DFT results

a (010)-oriented TiCo6Al5 surface (#65) (18.1 Å film) was studied in BLYP, where its work function equals 4.48 eV. Within r²SCAN, a (101)-oriented Y2RuF2 surface (#139) (13.5 Å film) is found to have a work function of 3.48 eV. a (101)-oriented YMn4Al8 surface (#139) (terminated by a half-occupied layer of Al over YMn2Al2) was studied in r²SCAN, where its work function equals 3.96 eV. a (100)-oriented V2PtSi2 surface (#127) (9.3 Å film) was studied in vdW-DF3-opt2, where its work function equals 4.40 eV. The (10-10) surface of Hf6PdGa2 (P-62m) (6.7 Å film) was studied in r²SCAN+SOC, where its work function equals 4.12 eV. The (110) surface of L12 Cu3Au (Pm-3m) was studied in r²SCAN, where its work function equals 4.60 eV. a (102)-oriented Ti4PdZn surface (#123) was studied in r²SCAN, where its work function equals 4.02 eV. a (10-10)-oriented BeWN2 surface (#186) was studied in r²SCAN+rVV10, where its work function equals 4.22 eV. The (10-10) surface of Y3As2Bi (P-3m1) (7.2 Å film) was studied in PBEsol, where its work function equals 3.73 eV. Within r²SCAN, the (100) surface of HoPdBi (F-43m) (ending in Pd over HoBi) is found to have a work function of 3.48 eV. A 2D slab of TaNiTe2 (#53) (2 layers) was studied in HSE06+D3(BJ), where its work function equals 4.44 eV. The (111) surface of antiperovskite Fe3SnC (Pm-3m) was studied in r²SCAN, where its work function equals 4.75 eV. The (10-12) surface of CaAuSb (P63mc) (ending in Au over Sb and 2 Ca) was studied in r²SCAN, where its work function equals 3.73 eV. Within HISS, a (101)-oriented Ti5Rh4Pt surface (#123) (11.4 Å film) is found to have a work function of 3.81 eV. Within r²SCAN, the (101) surface of BaNb7O9 (P4/mmm) (ending in half a plane of O over Nb2O2) is found to have a work function of 3.18 eV. The (0001) surface of NiTi3S6 (R-3) was studied in r²SCAN, where its work function equals 5.00 eV.